{"compound": "AgCrSnSe2S2", "space_group": "Imm2", "system": "at 300 K", "method": "r2SCAN", "lattice thermal conductivity (a) [W/(m K)]": 2.3, "lattice thermal conductivity (b) [W/(m K)]": 2.8, "lattice thermal conductivity (c) [W/(m K)]": 2.4}
{"compound": "LaY₂Mg₃Ir₃", "space_group": "Amm2", "method": "r2SCAN", "electrons per atom (filled shells, Ir 5d)": 8.4, "band centre from the Fermi level (filled shells, Ir 5d) [eV]": -2.37}
{"compound": "HfTiS₂Se₂", "space_group": "P-3m1", "method": "r2SCAN+D3(BJ)", "lattice constant a [Å]": 3.584, "lattice constant c [Å]": 11.84, "density [g/cm³]": 5.650, "mean distance to the nearest neighbour [Å]": 2.545, "shortest distance from Hf to its first shell of neighbours [Å]": 2.629, "longest distance from Hf to its first shell of neighbours [Å]": 2.629}
{"compound": "Al(111)/Ti₂O₃(0001) junction, lattice match 3", "method": "r2SCAN+rVV10", "shortest distance across [Å]": 2.86}
{"compound": "BYF (BaY₂F₈)", "space_group": "C2/m", "method": "r2SCAN", "electronic permittivity by r2SCAN": 2.45}
{"compound": "KAuS₂", "space_group": "Cmcm", "method": "PBEsol", "volume [Å³ per atom]": 30.9}
{"compound": "La₇Ir₅In₆Ge₃", "space_group": "P-6", "system": "193Ir Mössbauer spectrum", "method": "r2SCAN", "mean isomer shift against Ir metal [mm/s]": 0.75}
{"compound": "zeta-Fe2N-type tungsten semicarbide", "system": "(121) surface plane", "method": "PBEsol", "surface energy [J/m²]": 3.13}
{"compound": "KTi3Si2O(PO4)6", "space_group": "P-31c", "method": "r2SCAN+U", "states at the Fermi level per eV per atom of its element (Ti 3d)": 2.84, "states at the Fermi level per eV per atom of its element (Si 3p)": 0.001, "states at the Fermi level per eV per atom of its element (P 3p)": 0.031, "states at the Fermi level per eV per atom of its element (O 2p)": 0.057}
{"compound": "Ca₂IrPtGe₄", "space_group": "Amm2", "method": "r2SCAN", "calculated band gap with spin-orbit coupling [eV]": 0.00}
{"compound": "TaZnPd₆", "space_group": "P-6m2", "method": "r2SCAN", "density [g/cm³]": 12.33, "mean distance to the nearest neighbour [Å]": 2.728, "lattice constant a [Å]": 5.573, "lattice constant c [Å]": 4.429, "mean distance from the Zn site to its 12 nearest neighbours [Å]": 2.756}
{"compound": "Hf5Zn4Al", "space_group": "P4/mmm", "method": "r2SCAN", "mean Bader basin volume (Hf) [Å³]": 17.0, "mean Bader basin volume (Zn) [Å³]": 18.4, "mean Bader basin volume (Al) [Å³]": 19.7}
{"compound": "Al₂(AsO₄)(PO₄)", "space_group": "P3₂21", "method": "r2SCAN", "bulk modulus [GPa]": 35}
{"compound": "MgCo₄(P₂O₇)₄", "space_group": "P1", "method": "r2SCAN+U", "field gradient Vzz (Mg) [×10²¹ V/m²]": 1.05, "field gradient's asymmetry (Mg)": 0.86, "quadrupole coupling size (Mg) [MHz]": 5.07, "highest NQR line (Mg) [MHz]": 1.37}
{"compound": "Zr₃AlC₂", "space_group": "P6₃/mmc", "system": "lattice parameters set to Ti₃AlC₂ values", "method": "r2SCAN", "resistivity at 300 K [μΩ cm]": 33.8}
{"compound": "Rb₂HgZrCl₆", "space_group": "R-3", "method": "r2SCAN+rVV10", "calculated least direct gap [eV]": 2.53, "calculated band gap with spin-orbit coupling [eV]": 2.50}
{"compound": "BaSrW₂O₈", "space_group": "I-4", "method": "GAM", "formation energy [eV per atom]": -2.35}
{"compound": "FrTcO₄", "space_group": "I4₁/amd", "method": "r2SCAN", "energy above hull [meV/atom]": 0.0, "density [g/cm³]": 4.84, "formation energy with spin-orbit coupling [eV/atom]": -1.829}
{"compound": "yttrium mononitride (YN)", "space_group": "P6₃/mmc", "method": "r2SCAN", "highest phonon frequency [cm-1]": 619, "highest longitudinal phonon frequency at gamma [cm-1]": 619, "mean phonon frequency [cm-1]": 311, "Debye temperature of the mean phonon frequency [K]": 597, "widest phonon gap [cm-1]": 0, "zero point energy [meV/atom]": 57.9}
{"compound": "BaAg₂SnSe₄", "space_group": "P-42c", "method": "BLYP", "remark": "doubtful: the cell's symmetry or starting geometry may have kept it from a lower structure", "density of states within about 0.4 eV of the Fermi level [states/eV per atom]": 0.367}
{"compound": "NaZr2AsTe2", "space_group": "R-3m", "method": "BEEF-vdW", "density of states within about 0.2 eV of the Fermi level [states/eV per atom]": 0.331}
{"compound": "Rb₂WF₇", "space_group": "Pmn2₁", "method": "r2SCAN+U", "site moments (W) [μB]": 0.47}
{"compound": "amorphous La₀.₅₉Ta₀.₃₁Zr₀.₀₅Te₀.₀₅O₁.₈₆", "method": "r2SCAN+rVV10", "remark": "a learned potential made the glass", "electronic dielectric constant": 4.27, "static dielectric constant": 24.3}
{"compound": "Mg₂Y₆Ga₃Si", "space_group": "I4mm", "method": "r2SCAN", "density of states within about 0.4 eV of the Fermi level [states/eV per atom]": 0.604, "highest zone-centre vibration of the computed cell [cm⁻¹]": 238.9, "energy of mixing from MgY3Ga2 and MgY3Si2 in the P4/mmm structure [meV/atom]": 0.283}
{"compound": "NpTaO₄", "space_group": "P2/c", "method": "r2SCAN shifted to the HSE06 gap", "refractive index at long wavelengths": 2.32, "electronic permittivity": 5.39, "refractive index at 589 nm": 2.69, "birefringence at long wavelengths": 0.158, "birefringence at 589 nm": 0.291, "onset of direct absorption at 1 per μm [eV]": 2.25}
{"compound": "Sc2Ir4GaSi3", "space_group": "P-4m2", "method": "r2SCAN", "field gradient Vzz (Sc) [×10²¹ V/m²]": 2.04, "field gradient's asymmetry (Sc)": 0.01, "quadrupole coupling size (Sc) [MHz]": 10.8, "highest NQR line (Sc) [MHz]": 2.32, "field gradient Vzz (Ga) [×10²¹ V/m²]": -1.74, "field gradient's asymmetry (Ga)": 0.00}
{"compound": "RbTmO2", "space_group": "R-3m", "system": "N on O's site", "method": "r2SCAN with HSE06 band edges", "emission width at 300 K (electron capture at charge 0) [eV]": 0.57}
{"compound": "HfBi2", "space_group": "Pnnm", "method": "r2SCAN+rVV10", "shear modulus [GPa]": 43, "Young's modulus [GPa]": 110}
{"compound": "Ba3P6O6N8", "space_group": "P-3", "system": "Ba vacancy, site 1a at 0 0 0", "method": "r2SCAN with HSE06 band edges", "remark": "further charges may be stable", "emission width at 300 K (electron capture at charge -1) [eV]": 0.73}
{"compound": "Sr₂IrPt₃In₄", "space_group": "P-4m2", "system": "at 6 GPa", "method": "optB88-vdW", "remark": "doubtful", "density of states within about 0.2 eV of the Fermi level [states/eV per atom]": 0.492}
{"compound": "Cs₃NaZn₂Cl₈", "space_group": "P-3m1", "method": "r2SCAN+rVV10", "mean Bader charge (Cs) [e]": 0.88, "mean Bader charge (Na) [e]": 0.88, "mean Bader charge (Zn) [e]": 1.17, "mean Bader charge (Cl) [e]": -0.73}
{"compound": "silver hydrogen fluoride (AgHF₂)", "space_group": "P6₃/mmc", "method": "HSE06", "calculated smallest direct gap [eV]": 3.727, "hole mass (harmonic mean over directions) [m_e]": 5.152}